r2SCAN predicts that cubic TiNbMoMn (space group F-43m) has a unscreened plasma energy of free electrons of 4.29 eV, a lowest plasmon of 10.19 eV, a plasmonic quality −ε1/ε2 at 633 nm of 0.23, a sunlight absorbed by an opaque piece of 35 %, a daylight through a 10 nm film of 18 % and a mean interband ε2 from 800 to 2500 nm of 59.

r2SCAN gives tetragonal Ti2PdPtCu2In2 (space group P-4m2) a unscreened plasma energy of free electrons of 2.83 eV, a least unscreened plasma energy over polarisations of 2.74 eV, a lowest plasmon of 13.34 eV, a sunlight absorbed by an opaque piece of 49 %, a daylight through a 10 nm film of 32 % and a width of hyperbolic range of 0.00 eV.

r2SCAN predicts that rhombohedral Y4CuZn2Al (space group R-3m) has a unscreened plasma energy of free electrons of 3.60 eV, a lowest plasmon of 12.78 eV, a sunlight absorbed by an opaque piece of 48 %, a daylight through a 10 nm film of 26 %, a width of hyperbolic range of 0.00 eV and a mean interband ε2 from 800 to 2500 nm of 16.

r2SCAN gives trigonal RhPt2Ga2 (space group P-3m1) a unscreened plasma energy of free electrons of 5.27 eV, a least unscreened plasma energy over polarisations of 4.70 eV, a lowest plasmon of 20.02 eV, a plasmonic quality −ε1/ε2 at 633 nm of 0.17, a sunlight absorbed by an opaque piece of 41 % and a daylight through a 10 nm film of 24 %.

r2SCAN predicts that orthorhombic ScMg2Au2 (space group Pmmn) has a unscreened plasma energy of free electrons of 4.17 eV, a least unscreened plasma energy over polarisations of 3.27 eV, a lowest plasmon of 10.26 eV, a plasmonic quality −ε1/ε2 at 633 nm of 0.50, a sunlight absorbed by an opaque piece of 34 % and a daylight through a 10 nm film of 32 %.

r2SCAN predicts that Y2PdGa7 (space group P4mm) has a unscreened plasma energy of free electrons of 3.40 eV, a least unscreened plasma energy over polarisations of 2.08 eV, a lowest plasmon of 14.01 eV, a plasmonic quality −ε1/ε2 at 633 nm of 0.16, a sunlight absorbed by an opaque piece of 35 % and a daylight through a 10 nm film of 15 %.

r2SCAN gives orthorhombic VWMo (space group Amm2) a unscreened plasma energy of free electrons of 6.26 eV, a least unscreened plasma energy over polarisations of 5.91 eV, a lowest plasmon of 10.92 eV, a plasmonic quality −ε1/ε2 at 633 nm of 0.05, a sunlight absorbed by an opaque piece of 35 % and a daylight through a 10 nm film of 17 %.

r2SCAN gives tetragonal Y3ScAg4 (space group P4/mmm) a unscreened plasma energy of free electrons of 4.77 eV, a least unscreened plasma energy over polarisations of 4.33 eV, a lowest plasmon of 11.30 eV, a plasmonic quality −ε1/ε2 at 633 nm of 0.56, a sunlight absorbed by an opaque piece of 39 % and a daylight through a 10 nm film of 52 %.